First-principles data

crystal & space group & case & lab value & theory & remark & result \\
\hline
cubic Sr2Si & Fm-3m & +1.6% biaxial strain in the (001) plane & - & PBEsol on HSE06 bands + spin-orbit coupling & - & spherically averaged electron mobility μ$_{n}$ (300 K) 68.65 cm² V⁻¹ s⁻¹; average electron mobility in the strained plane at 300 K 68.56 cm² V⁻¹ s⁻¹; out-of-plane component of the electron mobility μ$_{n}$ under in-plane strain (300 K) 68.84 cm² V⁻¹ s⁻¹; hole mobility μ$_{h}$ at 300 K (averaged over directions) 17.24 cm² V⁻¹ s⁻¹; average hole mobility in the strained plane at 300 K 17.12 cm² V⁻¹ s⁻¹; hole mobility perpendicular to the strained plane at 300 K 17.49 cm² V⁻¹ s⁻¹ \\
ZnTe & P63mc & Co on Zn's site, site 2b at 1/3 2/3 0.12 & - & r2SCAN+rVV10 with HSE06 band edges & further charges may be stable & (0/1-) acceptor level above the valence band 1.39 eV; (0/1-) acceptor level below the conduction band 0.94 eV \\
Cl2 S2 V1 & C2/m & - & - & r2SCAN+rVV10 & - & magnitude of C$_{Q}$(Cl) 24.7 MHz; highest Cl NQR frequency 13.7 MHz \\
Ru1 Sc2 Si2 & C2/m & (20$\bar{1}$) surface plane, Sc-terminated, with Si beneath & - & DFT-r2SCAN & - & electron work function 3.24 eV \\
HfPd2In & P4/mmm & +1.5% uniaxial strain along [100], other dimensions held & - & MS-PBEl & - & electronic density of states near the Fermi level (within about 0.2 eV) 0.479 states/eV per atom; ⟨v$_{F}$⟩ 4.320 10⁵ m/s; ΔE vs. the undeformed cell 2.020 meV per atom; uniaxial stress (tension positive) 2.434 GPa \\
Fe1 La1 N3 & C2/m & - & - & DFT-r2SCAN & - & antiferromagnetic-to-paramagnetic transition temperature 84 K; mean-field ordering temperature 984 K; Curie–Weiss temperature -1040 K; magnon bandwidth 279 meV; maximum magnon velocity v$_{max}$ 110 km/s \\
Ca5 Mn1 Se6 & C2/m & - & - & r2SCAN+rVV10 & - & bulk modulus K 56 GPa \\
Y2ScN2Cl & P63/mmc & - & - & DFT-r2SCAN & - & charge-current spin polarization P$_{j}$ (majority spin positive) 0.00 %; minimum plasma energy ħω_p over all directions 1.66 eV; intraband plasma frequency maximised over crystal directions 3.13 eV; ρ$_{0λ}$ 26.5 10⁻¹⁶ Ω m²; ρλ figure of merit along the optimum axis 20.9 10⁻¹⁶ Ω m²; resistivity times electron mean free path along the axis where the product is largest 58.4 10⁻¹⁶ Ω m² \\
Ce3 Li4 Se8 U1 & R$\bar{3}$m & - & - & DFT-r2SCAN & - & formation enthalpy -1.84 eV/atom \\
ordered MgSe$_{0.75}$S$_{0.25}$ & R3m & - & - & DFT-r2SCAN & - & powder SHG coefficient 2.36 pm/V; largest nonlinear optical coefficient d with fundamental and second harmonic polarised in the same direction 3.25 pm/V; Miller δ 0.076 pm/V \\
Ba1 Ga4 S4 Se4 Sr1 & C222 & pressurized to 4 GPa & - & DFT-PBEsol & - & lowest zone-center optical phonon frequency (negative if imaginary) 26.02 cm⁻¹ \\
bismoclite (bismuth oxychloride) & - & based on the r²SCAN-rVV10 crystal structure & smallest direct gap = 3.5 eV (298 K, optical absorption) & HSE06 with spin-orbit coupling & - & theoretical direct gap E$_{g}$^dir 3.74 eV \\